Computed values

Sc3RuZn2 [Cmmm, #65] by r2SCAN -> mean Bader charge (Sc) 1.48 e, mean Bader charge (Ru) -2.01 e, mean Bader charge (Zn) -1.21 e
NaBa2AlP3 [C2/m] by r2SCAN+rVV10 -> mean Bader charge (Na) 0.82 e, mean Bader charge (Ba) 1.32 e, mean Bader charge (Al) 2.06 e, mean Bader charge (P) -1.84 e
CaSnSi4O10 [P4/ncc, #130] by r2SCAN -> mean Bader charge (Ca) 1.67 e, mean Bader charge (Sn) 1.49 e, mean Bader charge (Si) 3.35 e, mean Bader charge (O) -1.66 e
NaSr3Mg8 [R3m, #160] by r2SCAN -> mean Bader charge (Na) 0.75 e, mean Bader charge (Sr) 1.19 e, mean Bader charge (Mg) -0.54 e
Ti5Si3O [P6_3/mcm, #193] by r2SCAN -> mean Bader charge (Ti) 1.29 e, mean Bader charge (Si) -1.68 e, mean Bader charge (O) -1.41 e
SrHCl3 [P21/c] by r2SCAN -> mean Bader charge (Sr) 1.65 e, mean Bader charge (H) 0.41 e, mean Bader charge (Cl) -0.69 e
HfZr2C3 [C2/m, #12] by r2SCAN -> mean Bader charge (Hf) 2.05 e, mean Bader charge (Zr) 2.01 e, mean Bader charge (C) -2.02 e
Cs2BH4 [P2_1/m, #11] by r2SCAN+rVV10 -> mean Bader charge (Cs) 0.59 e, mean Bader charge (B) 1.79 e, mean Bader charge (H) -0.68 e
BaPtGe2 [Cmcm, #63] by r2SCAN -> mean Bader charge (Ba) 1.27 e, mean Bader charge (Pt) -1.09 e, mean Bader charge (Ge) -0.09 e
BiHfTe [R-3m, #166] by r2SCAN+rVV10 -> mean Bader charge (Bi) -0.62 e, mean Bader charge (Hf) 1.49 e, mean Bader charge (Te) -0.87 e
SrLa2Au2 [P4/mbm, #127] by r2SCAN -> mean Bader charge (Sr) 0.93 e, mean Bader charge (La) 1.29 e, mean Bader charge (Au) -1.76 e
RbNiThS3 [Cmcm, #63] by r2SCAN+rVV10 -> mean Bader charge (Rb) 0.82 e, mean Bader charge (Ni) 0.47 e, mean Bader charge (Th) 2.29 e, mean Bader charge (S) -1.20 e
Nb3MoRu [Cmcm] by r2SCAN -> mean Bader charge (Nb) 0.64 e, mean Bader charge (Mo) -0.53 e, mean Bader charge (Ru) -1.39 e
SrTiF5 [P2_1/c, #14] by r2SCAN+U -> mean Bader charge (Sr) 1.76 e, mean Bader charge (Ti) 2.20 e, mean Bader charge (F) -0.79 e
Sc8As3SeS4 [R-3m, #166] by r2SCAN -> mean Bader charge (Sc) 1.65 e, mean Bader charge (As) -1.79 e, mean Bader charge (Se) -1.44 e, mean Bader charge (S) -1.59 e
Sr6ZnIn [I4/mmm, #139] by r2SCAN -> mean Bader charge (Sr) 0.64 e, mean Bader charge (Zn) -1.62 e, mean Bader charge (In) -2.23 e
Na6ZnF8 [Fm-3m, #225] by r2SCAN -> mean Bader charge (Na) 0.90 e, mean Bader charge (Zn) 1.47 e, mean Bader charge (F) -0.86 e
Zr2IrGe2 [P4/mbm] by r2SCAN -> mean Bader charge (Zr) 1.44 e, mean Bader charge (Ir) -1.44 e, mean Bader charge (Ge) -0.72 e
CrSnTe4 [Imma, #74] by r2SCAN+rVV10 -> mean Bader charge (Cr) 0.98 e, mean Bader charge (Sn) 0.81 e, mean Bader charge (Te) -0.45 e
orthorhombic vanadium(IV) oxide sulfate by r2SCAN+U -> mean Bader charge (V) 2.23 e, mean Bader charge (S) 4.14 e, mean Bader charge (O) -1.27 e
K2Na2Sm4Ta2O13 [C2/c, #15] by r2SCAN -> mean Bader charge (K) 0.85 e, mean Bader charge (Na) 0.87 e, mean Bader charge (Sm) 2.19 e, mean Bader charge (Ta) 2.83 e, mean Bader charge (O) -1.37 e
C16H8In2O10 [I4122] by r2SCAN+rVV10 -> mean Bader charge (In) 2.11 e, mean Bader charge (H) 0.21 e, mean Bader charge (C) 0.42 e, mean Bader charge (O) -1.26 e
BaPtGeO6 [P312] by r2SCAN -> mean Bader charge (Ba) 1.71 e, mean Bader charge (Pt) 1.96 e, mean Bader charge (Ge) 2.50 e, mean Bader charge (O) -1.03 e
La6HgGe2S14 [P3, #143] by r2SCAN -> mean Bader charge (La) 1.96 e, mean Bader charge (Hg) 0.53 e, mean Bader charge (Ge) 1.44 e, mean Bader charge (S) -1.08 e
HfZr3Rh2 [P4mm, #99] by r2SCAN -> mean Bader charge (Hf) 0.84 e, mean Bader charge (Rh) -1.66 e
Rb2Nb2P2S11 [P2_1/m, #11] by r2SCAN+rVV10 -> mean Bader charge (Rb) 0.85 e, mean Bader charge (Nb) 1.75 e, mean Bader charge (P) 1.66 e, mean Bader charge (S) -0.78 e
Ti3Nb2Pd [P4/mmm, #123] by r2SCAN -> mean Bader charge (Ti) 0.95 e, mean Bader charge (Nb) -0.69 e, mean Bader charge (Pd) -1.47 e
V5Rh6Ga [Immm] by r2SCAN -> mean Bader charge (V) 1.08 e, mean Bader charge (Rh) -0.98 e, mean Bader charge (Ga) 0.46 e
WMoS4 [P-6m2, #187] by r2SCAN+rVV10 -> mean Bader charge (W) 1.45 e, mean Bader charge (Mo) 1.31 e, mean Bader charge (S) -0.69 e
wurtz-stannite CCdTS by r2SCAN -> mean Bader charge (Cu) 0.54 e, mean Bader charge (Cd) 0.93 e, mean Bader charge (Sn) 1.52 e, mean Bader charge (S) -0.88 e
UPt [Cmcm, #63] by r2SCAN -> mean Bader charge (U) 1.54 e, mean Bader charge (Pt) -1.54 e
D019 Zr3Al by r2SCAN -> mean Bader charge (Zr) 0.40 e, mean Bader charge (Al) -1.19 e